DFT results

When trigonal Ba2SrSn3O9 in P-3m1 is calculated with DFT-PBE, the cell volume V is 214.4 Å³, the number of atoms in the cell is 15 and the volume per atom is 14.30 Å³. We ran DFT (r2SCAN) on Cu2Cr3GeS8 in R-3m and found that its unit-cell volume (hexagonal axes, Z = 3) is 724.9 Å³. When tetragonal Au5Cu3 in P4/mmm is calculated with DFT-PBEsol, the conventional cell volume (Z = 1) is 119.4 Å³ and the volume per atom is 14.92 Å³. When tetragonal HfPd6In in P4/mmm is calculated with PET-OMat-S (machine-learned potential), the cell volume (Z = 1) is 130.4 Å³.